## Sc₃MoO₆ (R3̄)
r²SCAN+U results
average volume per atom: 12 Å^3/atom

## Li₅Mn₃Cr₂O₁₀ (P1̄)
r²SCAN+U results
average volume per atom: 9 Å^3/atom

## ZnCdGeSiAs₄ (I4̄)
HSE results
average volume per atom: 23 Å^3/atom

## Sc₂Se₃ (scandium sesquiselenide) (Immm)
AM05 results
average volume per atom: 32 Å^3/atom

## ordered Al₀.₅Ga₀.₅N (P3m1)
LDA results
average volume per atom: 11 Å^3/atom

## C12H17NO4 (P-1)
r²SCAN+rVV10 results
average volume per atom: 8 Å^3/atom

## Sr₃Pt₈Sn (R3m)
r²SCAN results
average volume per atom: 20 Å^3/atom

## Rb₂SrBeH₆ (P1)
r²SCAN results
average volume per atom: 16 Å^3/atom